Calculations on CoIr3 (Pmm2) with hybrid DFT (HSE06) yield a calculated band gap of 0.0 eV.
With DFT (PBEsol), we obtain for Ti6MoCu (Cmmm) (remark: doubtful: it relaxed to a cell whose proportions differ from the given one's by over 8%) an electronic DOS in a window of about ±0.4 eV centered on the Fermi energy of 1.296 states/eV per atom and a ΔE relative to the I4/mmm configuration of -2.409 meV atom⁻¹.
With DFT (r2SCAN), we obtain for monoclinic Ti2Nb2C3 (C2/m) a vibrational contribution to the free energy at 50 K of 74 meV atom⁻¹, a vibrational contribution to the free energy at 100 K of 73 meV atom⁻¹, a vibrational contribution to the free energy at 200 K of 67 meV atom⁻¹, a vibrational contribution to the free energy at 298 K of 54 meV atom⁻¹, a vibrational contribution to the free energy at 600 K of -21 meV atom⁻¹ and a vibrational contribution to the free energy at 1000 K of -174 meV atom⁻¹.
Calculations on tetragonal Mn9Ga4Al3 (P4/mmm) with DFT (r2SCAN) yield a ΔH_f of -0.2 eV per atom.
With DFT (r2SCAN), we obtain for MoB3 (R-3m) an abs(C_Q) for B of 0.698 MHz and a highest ν_NQR(B) of 0.352 MHz.
Calculations on LiVF6 (C2/m) with DFT (r2SCAN) yield an electron band mass of 12.00 mₑ.
With DFT (r2SCAN), we obtain for tetragonal Mg4Hf (I4/mmm) a ρλ product along the least favorable axis of 28.2 ×10⁻¹⁶ Ω m².
With BEEF-vdW, we obtain for hexagonal Mn6NiBi2 (P-62m) (remark: not the ground state) a magnetization M of 2.5 μB per atom.
With r2SCAN+rVV10 with HSE06 band edges, we obtain for F on O's site in PrOBr (P4/nmm) (in the growth that favours it most) (remark: further charges may be stable) a formation energy at the VBM for charge state +1 of -4.33 eV, a formation energy at the VBM for charge state 0 of 0.99 eV and a formation energy at the VBM for charge state -1 of 6.57 eV.
With DFT (r2SCAN), we obtain for monoclinic Ni8Pt2Sn (C2/m) an absolute value of the spin moment μ_S at the Pt site (SOC included) of 0.29 Bohr magnetons and a total spin moment M_spin with spin–orbit coupling (SOC) of 4.94 μB per formula unit.
Calculations on free holes in orthorhombic In3AlF6 (Fmmm) with r2SCAN with spin–orbit coupling (remark: The undoped crystal's own electrons and holes change the coefficient by 10 μV/K or more up to 10¹⁸ per cm³ at 900 K, and the second set's often at heavier doping and lower temperature too. Those values hang on the gap, and on giving electrons and holes the same relaxation time. r2SCAN usually makes a gap too narrow. HSE06 gives these bands a gap of 1.75 eV) yield a S (300 K, doping 1e+18 cm⁻³) of 545 μV/K, a S (300 K, doping 1e+19 cm⁻³) of 349 μV/K, a S (300 K, doping 1e+20 cm⁻³) of 165 μV/K and a S (300 K, doping 1e+21 cm⁻³) of 35 μV/K.
Calculations on the (331) surface of Nd2Pt2O7 (Fd-3m) (ending in O over O and Nd3PtO4) with DFT (r2SCAN) yield a work function of 5.0 eV.
With r2SCAN with HSE06 band edges, we obtain for crystalline AgHf on amorphous Al2O3 (remark: a learned potential made the glass; doubtful) a hole injection barrier of 4.775 eV.
Calculations on Fr2Ga2As2O7 (Imm2) with r2SCAN with spin–orbit coupling yield a valence-band spin splitting of 11 meV, a valence-band spin-splitting constant of 0.15 eV Å and a spin-orbit-induced spin splitting in the conduction band of 0.00 meV.
Calculations on the junction between Al0.375Ga0.625As and In0.125Ga0.875As0.75P0.25 on a (110) AlAs substrate with HSE06 with spin–orbit coupling yield a conduction band offset E_c(In0.125Ga0.875As0.75P0.25) − E_c(Al0.375Ga0.625As) of -0.304 eV, a valence band offset E_v(Al0.375Ga0.625As) − E_v(In0.125Ga0.875As0.75P0.25) of -0.135 eV, a calculated band gap E_g of Al0.375Ga0.625As of 1.781 eV and a calculated band gap E_g of In0.125Ga0.875As0.75P0.25 of 1.341 eV.
With r2SCAN+rVV10, we obtain for rhombohedral Ba3YScS6 (R-3c) (at a temperature of 300 K) a κ_lat (a axis) of 1.9 W/mK, a κ_L along b of 1.9 W/mK and a κ_L,c of 3.1 W/mK.
Calculations on tetragonal Si3Ge(112) [diamond structure (110)] on top of cubic Cu3NbSe4(110) with r2SCAN+rVV10 with HSE06 band edges yield a valence band offset E_v(Si3Ge) − E_v(Cu3NbSe4) of 0.81 eV and a conduction band offset E_c(Si3Ge) − E_c(Cu3NbSe4) of -0.51 eV.
Calculations on tetragonal MgTiZn2 (P4/mmm) with DFT (r2SCAN) yield a shear modulus G of 51.6 GPa, an E of 128 GPa, a Poisson's ratio of 0.24, a theoretical density of 5.22 g/cm³, a bulk modulus of 83.2 GPa and a universal anisotropic index of 1.8.
Calculations on electrons in alpha-BeI2 (Ibam) with r2SCAN with spin–orbit coupling yield a S (600 K, doping 1e+18 cm⁻³) of -611 μV/K, a S (600 K, doping 1e+19 cm⁻³) of -414 μV/K, a S (600 K, doping 1e+20 cm⁻³) of -220 μV/K and a S (600 K, doping 1e+21 cm⁻³) of -76 μV/K.
With r2SCAN+rVV10, we obtain for I41/amd CaCrO4(101) on F-43m GaAs(110) a work of separation (WoS) of 0.60 J/m2, a minimum distance across the interface d_min of 1.98 Å and a dipole potential step across the interface of 1.19 eV.
With r2SCAN+rVV10, we obtain for triclinic C6H9IS3 (P-1) a ΔH_f of 0.0 eV per atom.
Calculations on orthorhombic SrCaGa4O8 (Imm2) with DFT (r2SCAN) yield an avg. Bader charge (Sr) of 1.64 e, an avg. Bader charge (Ca) of 1.69 e, an avg. Bader charge (Ga) of 1.90 e and an avg. Bader charge (O) of -1.37 e.
Calculations on triclinic C4H20B4Cl2N2O6 (P-1) (P = 0.5 GPa) with optB88-vdW yield a calculated minimum direct energy gap of 4.070 eV.
With optB86b-vdW, we obtain for cubic CaLaAuCd (F-43m) (constrained to the CaLaAuZn lattice) an electronic DOS in a window of about ±0.2 eV centered on the Fermi energy of 0.684 states/eV per atom and a mean carrier speed at the Fermi energy of 4.278 10⁵ m/s.
Calculations on tetragonal RbKMg2Bi2 (P4mm) with r2SCAN+rVV10 yield a calculated E_g^dir (with SOC) of 0.39 eV.
Calculations on the Co_Al defect in cubic V3Al (Pm-3n) (1/8 substitution) with DFT (r2SCAN) yield a unit cell dimension a of 4.763 Å, a ⟨d⟩ from the doped site to its 12 NNs of 2.613 Å and a lattice volume change on a per-atom basis of -1.448 %.
Calculations on X1-lanthanum oxyorthosilicate with DFT (r2SCAN) yield a wavenumber of the most intense infrared band of 869 cm-1, an infrared intensity I_IR of the strongest IR-active phonon of 708 km/mol, a sum of IR intensities of 6514 km/mol and a highest polar LO phonon frequency of 987 cm-1.
With r2SCAN with HSE06 band edges, we obtain for the Cr_Mg defect in triclinic MgGe2O5 (P-1) (remark: further charges may be stable) an emission bandwidth at 300 K for electron capture by a center of charge +2 of 0.66 eV.
With r2SCAN+rVV10, we obtain for Zr2TiS3Cl3 (P2/c) a shear modulus G of 27 GPa and an E of 65 GPa.
Calculations on hexagonal MgAgZn (P-6m2) with DFT (r2SCAN) yield a DOS(E_F) of 0.26 per eV per atom.
With DFT (r2SCAN), we obtain for tetragonal NiPd2Al3 (P4/mmm) a V/N of 13 Å³ per atom.
With DFT (r2SCAN), we obtain for MAB phase manganese aluminum boride (at a temperature of 300 K) a median mean free path of heat carriers of 53 nm, a median v_g (heat carriers) of 4.2 km/s and a median τ of heat-carrying phonons of 13 ps.